Simulation summary

At the r²SCAN + SOC level, CFe3Sc (space group Pm-3m) shows an orbital moments (spins along [111], Fe) of 0.044 μB and an orbital moments (spins along [1 −1 0], Fe) of 0.043 μB.
At the r²SCAN + SOC level, MnRhZn (space group Cm) shows an orbital moments (spins along b, Rh) of 0.002 μB.
According to r²SCAN + SOC, Mn2RuSn (space group I-4m2) has an orbital moments (spins along c, Ru) of -0.002 μB, an orbital moments (spins along a, Ru) of 0.010 μB and an orbital moments (spins along a, Sn) of 0.000 μB.
At the r²SCAN + SOC level, HfO7Si2V (space group C2) shows an orbital moments (spins along b, V) of -0.031 μB.
At the r²SCAN + SOC level, F2Rb (space group I4/mmm) shows an orbital moments (spins along [014], F) of 0.000 μB and an orbital moments (spins along a, F) of 0.004 μB.
According to r²SCAN + SOC, TiVWMn (space group F-43m) has an orbital moments (spins along a, Ti) of -0.007 μB, an orbital moments (spins along a, V) of -0.043 μB, an orbital moments (spins along a, W) of -0.028 μB and an orbital moments (spins along a, Mn) of 0.007 μB.
According to r²SCAN + SOC, CoCuNNi2 (space group P4/mmm) has an orbital moments (spins along c, Co) of 0.083 μB, an orbital moments (spins along c, Ni) of 0.013 μB, an orbital moments (spins along c, N) of 0.000 μB, an orbital moments (spins along a, Ni) of 0.018 μB and an orbital moments (spins along a, N) of 0.003 μB.
At the r²SCAN + SOC level, Fe9Y2Zr (space group R-3m) shows an orbital moments (spins along c, Y) of -0.005 μB.
At the r²SCAN + SOC level, AcBaCrO4 (space group I4mm) shows an orbital moments (spins along [1 −1 0], Cr) of -0.025 μB.
According to r²SCAN + SOC, Co2NiO6 (space group C2/m) has an orbital moments (spins along [0.56 1 −0.52], Co) of 0.026 μB and an orbital moments (spins along [−0.04 1 0.20], Co) of 0.045 μB.
According to r²SCAN + SOC, FeSnV6 (space group Pm-3) has an orbital moments (spins along c, V) of -0.008 μB and an orbital moments (spins along b, V) of -0.008 μB.
According to r²SCAN + SOC, CoFe3 (space group Pmma) has an orbital moments (spins along a, Co) of 0.066 μB and an orbital moments (spins along c, Co) of 0.064 μB.
According to r²SCAN + SOC, Zr2FeCo (space group P4/mmm) has an orbital moments (spins along c, Co) of 0.050 μB and an orbital moments (spins along a, Co) of 0.049 μB.
According to r²SCAN + SOC, AlTi (space group Pmma) has an orbital moments (spins along a, Ti) of -0.007 μB.
At the r²SCAN + SOC level, CuMn5S8 (space group F-43m) shows an orbital moments (spins along a, Cu) of 0.020 μB.
According to r²SCAN + SOC, TaFeCoGa (space group F-43m) has an orbital moments (spins along c, Fe) of 0.040 μB, an orbital moments (spins along c, Co) of 0.067 μB and an orbital moments (spins along a, Co) of 0.058 μB.